DFT results

## Ge₃PbSe₄ (P6̄m2)
vdW-DF3-opt2 results
conventional cell volume: 192.3 Å³
number of atoms in the cell: 8